Formula & Symmetry & Case & Theory & ⟨δ⟩ relative to InSb [mm/s] \\
\hline
BaCaCuSb2 & Cmc21 & antimony-121 Mössbauer spectra & r2SCAN+rVV10 & 0.92 \\
Br2O5Sb4 & P21/c & antimony-121 Mössbauer spectra & r²SCAN & -5.20 \\
Ba2O7Sb2 & Imma & antimony-121 Mössbauer spectra & r²SCAN & 7.70 \\
LaRu2Sb2 & P4/nmm & antimony-121 Mössbauer spectra & r²SCAN & 2.11 \\
MgSb4Se7 & P-3m1 & 121Sb Mössbauer spectrum & r2SCAN+rVV10 & -7.46 \\